Crystal	Symmetry	Theory	mh* (harmonic average over directions) [m₀]
tetragonal MgZn4Te5	I-4	r²SCAN	0.268